compound & symmetry & functional & result \\
\hline
GeSiO4 & I41md & MACE-MPA-0 (machine-learned potential) & unit cell volume 213.1 Å³; number of formula units Z 4 \\
zinc-blende AlP & F-43m & GFN1-xTB (tight binding) & unit cell volume (Z = 4) 171.9 Å³ \\
rhombohedral Ta$_2$CSi & R$\bar{3}$m, No. 166 & r²SCAN & unit cell volume (hexagonal axes) 168.4 Å³; number of formula units Z 3 \\
orthorhombic ZnAl$_2$SiN$_4$ & Pmn2$_1$, No. 31 & r²SCAN & unit cell volume (Z = 2) 165.6 Å³ \\
PdPtSn8 & C222 & GGA-PBEsol & unit cell volume 470.9 Å³; number of formula units Z 2; volume per atom 23.54 Å³ \\
hexagonal TiCoSi & P$\bar{6}$2m, No. 189 & r²SCAN & unit cell volume (Z = 3) 115.6 Å³ \\
trigonal Hf$_2$AuB$_3$ & P$\bar{3}$m1, No. 164 & r²SCAN & unit cell volume 146.8 Å³; number of atoms in the cell 12 \\
SrCoSeO6 & P312 & MACE-MPA-0 (machine-learned potential) & unit cell volume (Z = 1) 114.4 Å³ \\
hexagonal TaSiC$_2$ & P6$_3$mc, No. 186 & revPBE & unit cell volume (8 atoms) 100.9 Å³; volume per atom 12.61 Å³ \\
tetragonal BZrN$_2$Cl & I$\bar{4}$m2, No. 119 & GGA-PBEsol & unit cell volume (Z = 2) 135.2 Å³ \\
bcc indium & - & PBEsol+D3(BJ) & unit cell volume 48.45 Å³; number of atoms in the cell 2 \\
trigonal Ga$_3$P$_2$N & P3m1, No. 156 & PET-OMAD-S (machine-learned potential) & unit cell volume (6 atoms) 102.2 Å³ \\
HfPdPb & F-43m & r²SCAN & unit cell volume 263.2 Å³; number of formula units Z 4 \\
orthorhombic Ti$_4$AsN$_2$ & Cmcm, No. 63 & r²SCAN & unit cell volume (28 atoms) 344.1 Å³ \\
MgSc8(SH)6Se2S8 & C2 & r²SCAN & unit cell volume 1259 Å³; number of atoms in the cell 62; volume per atom 20.30 Å³ \\
LiNiVF6 & P42nm & GGA-PBE & unit cell volume 202.5 Å³; number of atoms in the cell 18 \\
tetragonal cobalt disilicide & I4/mmm, No. 139 & GGA-PBEsol & unit cell volume (6 atoms) 70.22 Å³; volume per atom 11.70 Å³ \\
rhombohedral Zr$_4$Se$_3$S$_5$ & R3m, No. 160 & r2SCAN+rVV10 & unit cell volume (hexagonal axes) 878.4 Å³; number of formula units Z 3 \\
orthorhombic La$_2$NiGa$_3$ & Pmm2, No. 25 & BEEF-vdW & unit cell volume 137.7 Å³; number of formula units Z 1; volume per atom 22.95 Å³ \\
trigonal HgZnAsI & P3m1, No. 156 & PBE+D3(BJ) & unit cell volume (Z = 1) 117.2 Å³ \\
tetragonal indium sulfide & I4$_1$md, No. 109 & r2SCAN+rVV10 & unit cell volume (20 atoms) 596.4 Å³ \\
orthorhombic Ta$_3$NbW$_2$Cu$_2$ & Pmm2, No. 25 & r²SCAN & unit cell volume 127.5 Å³; number of atoms in the cell 8; volume per atom 15.94 Å³ \\
tetragonal La$_2$Hf$_2$O$_5$Se$_2$ & I4/mmm, No. 139 & HSE & unit cell volume 406.8 Å³; number of atoms in the cell 22 \\
orthorhombic tridymite (silica) & C222$_1$, No. 20 & non-SCC DFTB (tight binding) & unit cell volume (24 atoms) 333.8 Å³ \\